Computed values

rhombohedral CaNi₃CoO₈ (space group R-3m) / r2SCAN+U / crystal density 4.49 g/cc
cubic PdSe₂ (space group Fd-3m) / r2SCAN+D3(BJ) / crystal density 6.436 g/cc / average nearest-neighbor distance ⟨d_NN⟩ 2.501 Å / a-axis lattice constant 10.30 Å / closest interatomic contact involving palladium 2.501 Å; vs observed: PdSe2 (distorted pyrite-type orthorhombic, Pbca): density 6.77 g/cm³
Heusler Ru₂FeSi / r2SCAN+rVV10 / crystal density 9.45 g/cc / formation energy with respect to competing phases -72 meV per atom / cohesive energy 6.24 eV atom⁻¹ / density of states at the Fermi level 0.51 per eV per atom
La6PtTe2 (space group P-62m) / r2SCAN+rVV10 / crystal density 7.68 g/cc
monoclinic Na₂UO₄ (space group C2/m) / r2SCAN+rVV10 / crystal density 5.22 g/cc / cohesive energy 5.57 eV atom⁻¹; vs observed: Na2UO4 (orthorhombic, Fmmm): density 5.51 g/cm³
monoclinic K₂SrCd₂O₄ (space group C2/m) / r2SCAN / crystal density 4.49 g/cc / formation energy with respect to competing phases -6 meV per atom / cohesive energy 3.56 eV atom⁻¹
orthorhombic Rb₂Co₃Ga₁₃ (space group Cmcm) / r2SCAN+rVV10 / crystal density 6.16 g/cc / formation energy with respect to competing phases 56 meV per atom / cohesive energy 3.28 eV atom⁻¹ / density of states at the Fermi level 0.26 per eV per atom
trigonal Cr₄VSe₈ (space group P-3m1) / PBEsol / crystal density 6.049 g/cc / average nearest-neighbor distance ⟨d_NN⟩ 2.478 Å / a-axis lattice constant 7.085 Å / c lattice constant 5.624 Å / average distance from the V site to its 8 nearest neighbors 2.596 Å